scheelite-type calcium tungsten oxide, O(1s) photoemission peak, reference: IrO2, in space group 136 | DFT (r2SCAN) | binding energy from the valence band top 528.14 eV | binding energy shift -1.86 eV | initial state part of the shift -3.50 eV | screening part of the shift 1.64 eV
InAl$_{3}$As$_{4}$ (P$\bar{4}$3m), Al(2p) photoemission peak, reference: aluminium, in space group 225 | DFT (r2SCAN) | binding energy from the valence band top 72.80 eV | binding energy shift 0.10 eV | initial state part of the shift -0.52 eV | screening part of the shift 0.62 eV
LiNbO3-type zinc metagermanate, Ge(3d) photoemission peak, reference: germanium, in space group 227 | DFT (r2SCAN) | binding energy from the valence band top 29.33 eV | binding energy shift -0.03 eV | initial state part of the shift -0.85 eV | screening part of the shift 0.83 eV
BaTi$_{2}$O$_{5}$ (barium dititanate) (Pnma), O(1s) photoemission peak | hybrid DFT (HSE06) | binding energy from the valence band top 526.26 eV
KInP$_{2}$S$_{7}$ (C2), P(2p3/2) photoemission peak | hybrid DFT (HSE06) | binding energy from the valence band top 130.70 eV
Ca$_{2}$Ga$_{2}$O$_{5}$ (Ima2), O(1s) photoemission peak | hybrid DFT (HSE06) | binding energy from the valence band top 527.18 eV
BaLa$_{2}$PtO$_{5}$ (P4/mbm), Ba(3d5/2) photoemission peak | hybrid DFT (HSE06) | binding energy from the valence band top 774.81 eV
Sm$_{2}$SiO$_{4}$Se (Pbcm), Se(3d) photoemission peak, reference: 2H-NbSe2, in space group 194 | DFT (r2SCAN) | binding energy from the valence band top 52.79 eV | binding energy shift -0.31 eV | initial state part of the shift -1.30 eV | screening part of the shift 0.99 eV
rutile stannic oxide (P4$_{2}$/mnm), O(1s) photoemission peak, reference: IrO2, in space group 136 | DFT (r2SCAN) | binding energy from the valence band top 528.53 eV | binding energy shift -1.47 eV | initial state part of the shift -3.13 eV | screening part of the shift 1.66 eV
HgCd$_{3}$Te$_{4}$ (P$\bar{4}$3m), Hg(4f7/2) photoemission peak | hybrid DFT (HSE06) | binding energy from the valence band top 98.44 eV
stannite Cu$_{2}$HgGeS$_{4}$ (I$\bar{4}$2m), Cu(2p3/2) photoemission peak | hybrid DFT (HSE06) | binding energy from the valence band top 929.48 eV
3R-silver indium oxide, O(1s) photoemission peak, reference: IrO2, in space group 136 | DFT (r2SCAN) | binding energy from the valence band top 528.89 eV | binding energy shift -1.11 eV | initial state part of the shift -2.15 eV | screening part of the shift 1.04 eV
SrZrO3 (P4/mbm), O 1s core level, reference: IrO2, in space group 136 | DFT (r2SCAN) | binding energy from the valence band top 527.64 eV | binding energy shift -2.36 eV | initial state part of the shift -3.89 eV | screening part of the shift 1.54 eV
Ga2Te3 (Cc), Ga 2p3/2 core level | hybrid DFT (HSE06) | binding energy from the valence band top 1114.28 eV
β-gallium(III) oxide, Ga(2p3/2) photoemission peak | hybrid DFT (HSE06) | binding energy from the valence band top 1111.87 eV
CuAu-I GaAlAs$_{2}$, Al(2p) photoemission peak, reference: aluminium, in space group 225 | DFT (r2SCAN) | binding energy from the valence band top 72.75 eV | binding energy shift 0.05 eV | initial state part of the shift -0.55 eV | screening part of the shift 0.60 eV
orthorhombic gadolinium pyrosilicate (Pnma), Si(2p3/2) photoemission peak | hybrid DFT (HSE06) | binding energy from the valence band top 98.24 eV
Ga$_{8}$SbAs$_{7}$ (F$\bar{4}$3m), As(3d5/2) photoemission peak | hybrid DFT (HSE06) | binding energy from the valence band top 40.20 eV
HgCdTe$_{2}$ (P$\bar{4}$m2), Cd(3d5/2) photoemission peak | hybrid DFT (HSE06) | binding energy from the valence band top 402.28 eV
Sc2S3 (Fddd), Sc 2p core level, reference: scandium, in space group 194 | DFT (r2SCAN) | binding energy from the valence band top 399.43 eV | binding energy shift 1.13 eV | initial state part of the shift -0.25 eV | screening part of the shift 1.38 eV
Ba2Bi2O5 (P21/c), Ba 3d core level, reference: barium, in space group 229 | DFT (r2SCAN) | binding energy from the valence band top 778.65 eV | binding energy shift -1.85 eV | initial state part of the shift -3.62 eV | screening part of the shift 1.76 eV
BaAl$_{2}$O$_{4}$ (barium monoaluminate) (P6$_{3}$22), Ba(3d5/2) photoemission peak | hybrid DFT (HSE06) | binding energy from the valence band top 773.68 eV
Bi$_{2}$WO$_{6}$ (BWO) (Aea2), W(4f7/2) photoemission peak | hybrid DFT (HSE06) | binding energy from the valence band top 32.77 eV
SrAl2Si2O8 (C2/c), Al 2p3/2 core level | hybrid DFT (HSE06) | binding energy from the valence band top 70.72 eV